DFT results

compound & symmetry & case & theory & DOS near E_F (about ±0.4 eV) [states/eV per atom] \\
\hline
La2RuNi3Si4 & P-4m2 & point defect V(La)^×, 30-atom cell & r2SCAN+SOC & 0.448 \\